Compound & Space group & Theory & Result \\
\hline
hexagonal Ti3Ni2RhGa3 & P-62m & r²SCAN & volume of the conventional unit cell (Z = 1) 126.2 Å³; volume per atom 14.02 Å³ \\
orthorhombic Ba2HgS3 & Pnma & PET-OMat-S (machine-learned potential) & unit cell volume (24 atoms) 706.4 Å³; volume per atom 29.43 Å³ \\